First-principles data

DFT-HSE06 run on GaAs (gallium monoarsenide), As_Ga–As_Ga complex finished: metastable transition level ε(1+/2+) measured from the VBM = 0.73 eV, metastable transition level ε(1+/2+) measured down from the CBM = 0.62 eV
DFT-HSE06 run on c-diindium trioxide, Va_In–Mo_In complex finished: metastable transition level ε(1+/2+) measured from the VBM = 1.17 eV, metastable transition level ε(1+/2+) measured down from the CBM = 1.43 eV, metastable transition level ε(0/1+) measured from the VBM = 1.03 eV, metastable transition level ε(0/1+) measured down from the CBM = 1.57 eV
DFT-HSE06 run on diamond (carbon), P_C–Al_C complex finished: metastable transition level ε(2−/1−) measured from the VBM = 4.44 eV, metastable transition level ε(2−/1−) measured down from the CBM = 0.86 eV
DFT-HSE06 run on beta-gallium sesquioxide in C2/m, Hᵢ–C_O complex finished: metastable transition level ε(0/1+) measured from the VBM = 2.79 eV, metastable transition level ε(0/1+) measured down from the CBM = 1.40 eV, metastable transition level ε(1−/0) measured from the VBM = 2.45 eV, metastable transition level ε(1−/0) measured down from the CBM = 1.73 eV